Calculated properties

Within strained cells' stresses (r2SCAN), wurtzite CdSe (space group P63mc) is found to have a longitudinal modulus M passed to AMSET of 71 GPa.
Within strained cells' stresses (r2SCAN+rVV10), tetragonal CaSnTe2 (space group No. 129) (temperature: 300, bands: hse06, carriers: holes, doping: 19) is found to have a longitudinal modulus M passed to AMSET of 81 GPa.
orthorhombic MgHg2S3 (space group No. 44) was studied in strained cells' stresses (r2SCAN+rVV10), where its longitudinal modulus M passed to AMSET equals 82 GPa.
monoclinic AgAuSiSe3 (space group No. 14) was studied in strained cells' stresses (r2SCAN+rVV10), where its longitudinal modulus M passed to AMSET equals 35 GPa.
Within strained cells' stresses (r2SCAN+rVV10), rhombohedral RbBiS2 (space group No. 166) is found to have a longitudinal modulus M passed to AMSET of 78 GPa.
Hf2ZrN4 (space group Cmcm) was studied in strained cells' stresses (r2SCAN), where its longitudinal modulus M passed to AMSET equals 431 GPa.
Within strained cells' stresses (r2SCAN), chalcopyrite ZnGeAs2 (space group No. 122) is found to have a longitudinal modulus M passed to AMSET of 129 GPa.
tetragonal Mg3Bi2 (space group No. 122) (temperature: 600, bands: hse06, carriers: holes, doping: 19) was studied in strained cells' stresses (r2SCAN), where its longitudinal modulus M passed to AMSET equals 60 GPa.
Within strained cells' stresses (r2SCAN+rVV10), trigonal Pb4SbP3 (space group No. 147) (temperature: 600, bands: hse06, carriers: holes, doping: 19) is found to have a longitudinal modulus M passed to AMSET of 42 GPa.
Within strained cells' stresses (r2SCAN+rVV10), orthorhombic Cu2MgSiS4 (space group No. 31) is found to have a longitudinal modulus M passed to AMSET of 124 GPa.